DFT results

| compound | space group | theory | remark | result |
|---|---|---|---|---|
| Ti2Fe7 | Fmmm, No. 69 | r2SCAN | doubtful; another spin order may be lower | magnetic moment per formula unit 14.41 μB |
| Ag2ScSbO5 | P3, No. 143 | r2SCAN+rVV10 | - | net magnetic moment 0.00 μB/formula unit |
| Y4O5Se | P-3m1 | r2SCAN | - | total spin moment per formula unit 0.00 μB |
| RbZr2HTe2 | P4/mmm, No. 123 | r2SCAN | - | total magnetic moment 0.00 μB per formula unit |
| Ba3Ag8 | P-6m2, No. 187 | r2SCAN | - | net moment per formula unit 0.00 μB |
| Zn4Te3Se | Pmn2_1, No. 31 | r2SCAN | - | total spin moment 0.00 μB/formula unit |
| La2Os2I | R-3m | r2SCAN+rVV10 | - | total magnetic moment 0.00 μB/formula unit |
| Rb2HgSnS4 | I-42m | r2SCAN+rVV10 | - | net magnetic moment 0.00 μB/formula unit |
| K6Yb3P5S20 | C2/c, No. 15 | revPBE+D3 | it relaxed far from the starting structure | magnetic moment 3.00 μB/formula unit |
| Ti2GaC MAX phase | P63/mmc | PBEsol | - | total spin moment 0.00 μB per formula unit |
| Cs2Be3S4 | Ibam | HSE06 | - | magnetic moment per formula unit 0.00 μB |
| Fe2RbSe2 | I4/mmm, No. 139 | PBEsol | another spin order may be lower | net moment 5.77 μB per formula unit |
| RbCuMnF6 | P-1 | PBE+U | - | magnetic moment 0.00 μB/formula unit |
| V16Mo16O87Se | Cm | r2SCAN+rVV10 | - | magnetic moment 0.00 μB per formula unit |
| FeCo3 | Pm-3m, No. 221 | PBEsol | - | total spin moment 7.13 μB/formula unit |
| Co3Pt4Cu5 | P3m1, No. 156 | PBEsol | another spin order may be lower | net moment 5.63 μB per formula unit |